## Ga₃Cu₈ [C2/m]
r2SCAN meta-GGA results
unscreened plasma energy of free electrons: 8.25 eV
least unscreened plasma energy over polarisations: 7.71 eV
lowest plasmon: 15.52 eV
plasmonic quality −ε1/ε2 at 633 nm: 1.2
sunlight absorbed by an opaque piece: 21 %
daylight through a 10 nm film: 34 %

## ordered In₀.₁₂₅Ga₀.₈₇₅Sb [F4̄3m]
r²SCAN+rVV10 results
specific heat at 300 K: 0.243 J/(g K)

## KBeP3O9 [P212121]
r²SCAN+rVV10 results
density: 2.51 g/cm³
energy above competing phases: 2 meV/atom
cohesive energy: 5.45 eV/atom

## BN [F-43m], C on N's site next to a vacancy of N
HSE06 hybrid DFT results
remark: C_N–v_N can rearrange into a lower defect
transition level above valence band (-1/-2): 5.32 eV
transition level below conduction band (-1/-2): 0.48 eV

## PdO2F2 [P-1]
evGW0@PBEsol results
computed smallest direct gap: 2.883 eV

## RhNaO₂ [R3m]
DFT (PBEsol) results
remark: doubtful
lowest optical phonon at the zone centre (negative if imaginary): 151.7 cm⁻¹

## Pd₄SrSi₄ [I4/m]
r2SCAN meta-GGA results
plasma frequency: 2.44 eV
rms Fermi velocity: 5.17 ×10⁵ m/s
resistivity times mean free path: 47.8 ×10⁻¹⁶ Ω m²
lowest plasma frequency: 2.12 eV
highest plasma frequency: 2.98 eV
resistivity times mean free path along best axis: 34.3 ×10⁻¹⁶ Ω m²

## Rh₂OS₂ [P2₁/c]
r²SCAN+rVV10 results
volume: 13.7 Å³/atom

## cadmium hexacyanoruthenate(II) (Cd₂Ru(CN)₆) [P3̄1m]
r2SCAN meta-GGA results
electrons per atom (filled shells, N 2p): 3.9
band centre from the valence band top (filled shells, N 2p): -3.52 eV

## Cu₅RhY₆ [Cmmm]
r2SCAN meta-GGA results
absorption of a small sphere in water (400 to 700 nm): 28 μm²/μm³
absorption of a small sphere in water (700 to 1350 nm): 7.2 μm²/μm³

## WNiCaSrO₆ [Pc]
r²SCAN+U results
electron mass (at 17° from the normal to the ab plane): 4.6 m_e
electron mass (along b): 6.0 m_e
electron mass (at 17° from a): 9.7 m_e

## Ti₂P₂TeSe [Imm2], fixed Zr₂P₂TeSe cell
MS2 results
computed band gap: 0.00 eV

## USrBa₂O₆ [P2₁/c], n-type carriers
r²SCAN + SOC results
remark: The electrons are so heavy that they may hop rather than move in bands, which the calculation assumes
Seebeck coefficient at 300 K (doping 1e+18 per cm³): -798 μV/K
Seebeck coefficient at 300 K (doping 1e+19 per cm³): -599 μV/K
Seebeck coefficient at 300 K (doping 1e+20 per cm³): -400 μV/K
Seebeck coefficient at 300 K (doping 1e+21 per cm³): -197 μV/K

## P4̄m2 CdZnTe₂(001) [zincblende (100)] with an I4̄2d CuAlTe₂(001) overlayer
r²SCAN+rVV10 results
work of separation: 1.60 J/m²
shortest distance across: 2.60 Å
interface dipole: 0.03 eV

## Y3Ga2Sn2 [Immm]
r2SCAN meta-GGA results
permittivity at 633 nm (ε1): 9.4
permittivity at 633 nm (ε2): 21

## Rh₃Fe₉B₄ [Pm]
r2SCAN meta-GGA results
nearest neighbours (Fe–B): 2.09 Å
nearest neighbours (Rh–B): 2.11 Å

## GaAu₂RuSc₄ [R3̄m]
DFT (PBEsol) results
bulk modulus: 117 GPa

## Zr₃CSb [Cmcm]
r2SCAN meta-GGA results
field gradient Vzz (C): -0.27 ×10²¹ V/m²
field gradient's asymmetry (C): 0.83
field gradient Vzz (Sb): 5.47 ×10²¹ V/m²
field gradient's asymmetry (Sb): 0.46
quadrupole coupling size (Sb): 71.8 MHz
highest NQR line (Sb): 20.7 MHz

## ZnGdSbO [P4/nmm]
r2SCAN meta-GGA results
field gradient Vzz (O): -0.119 ×10²¹ V/m²
field gradient's asymmetry (O): 0.00
quadrupole coupling size (O): 0.074 MHz
highest NQR line (O): 0.022 MHz

## In₂PtLa₆ [P6̄2m]
r2SCAN meta-GGA results
magnetic moment: 0.10 μB/atom

## In₂AgCa₈ [C2/m]
r2SCAN meta-GGA results
elastic constant (C46): 3.2 GPa

## ZrHfSb [I4/mmm]
r2SCAN meta-GGA results
interband ε2 (0.5 eV): 47
interband ε2 (0.75 eV): 32
interband ε2 (1 eV): 28
interband ε2 (1.25 eV): 26
interband ε2 (1.5 eV): 24
interband ε2 (2 eV): 16

## Ta₆Sr₃Si₄O₂₆ [P6̄2m], Ta vacancy (V_Ta)
r²SCAN with HSE06 band edges results
remark: further charges may be stable
transition level above valence band (+3/+2): 1.06 eV
transition level below conduction band (+3/+2): 3.65 eV
transition level above valence band (+2/0): 1.67 eV
transition level below conduction band (+2/0): 3.03 eV
transition level above valence band (0/-5): 2.23 eV
transition level below conduction band (0/-5): 2.47 eV

## AgCu2TaSe4 [P-42m], F on Se's site
r²SCAN+rVV10 with HSE06 band edges results
zero phonon line (hole capture at charge 0): 1.46 eV
relaxation energy (hole capture at charge 0): 0.56 eV
emission peak if radiative (hole capture at charge 0): 0.90 eV
emission width at 300 K (hole capture at charge 0): 0.41 eV

## NbFrN₂ [Fd3̄m]
PET-MAD-S 1.6 (machine-learned potential) results
lowest optical phonon at the zone centre (negative if imaginary): -180.0 cm⁻¹

## TlPbInCl6 [P312]
r²SCAN+rVV10 results
electron mass (in the ab plane): 0.97 m_e
electron mass (along c): 0.84 m_e

## Zn₉Pt₂Ca [I4₁/amd]
r2SCAN meta-GGA results
mean Bader charge (Ca): 1.43 e
mean Bader charge (Pt): -1.25 e
mean Bader charge (Zn): 0.12 e

## ZrEuSe₃ [Pnma]
r2SCAN meta-GGA results
reflectance (450 nm): 39 %
reflectance (550 nm): 32 %
reflectance (633 nm): 29 %
reflectance (650 nm): 29 %

## GaRbCl₃ [P2₁/c]
r²SCAN+rVV10 results
hole mass (at 5° from [10−1]): 8.1 m_e
hole mass (at 26° from the normal to the bc plane): 10 m_e
hole mass (along b): 14 m_e

## ordered In₀.₅Al₀.₅Sb [I4̄2d]
r²SCAN+rVV10 results
isochoric specific heat at 298 K: 0.243 J/(g K)

## UK₃Rb₂S₆ [C2/m]
r²SCAN+rVV10 results
mean Bader charge (Rb): 0.80 e
mean Bader charge (K): 0.82 e
mean Bader charge (U): 2.22 e
mean Bader charge (S): -1.04 e

## SnLiKF₆ [P3̄1c]
r²SCAN shifted to the HSE06 gap results
onset of direct absorption at 1 per μm: 8.29 eV
computed onset above band gap: 0.23 eV
onset of direct absorption at 10 per μm: 8.57 eV
direct absorption at 589 nm: 0.00 per μm
efficiency of an ideal solar cell 0.5 μm thick by direct absorption: 0.0 %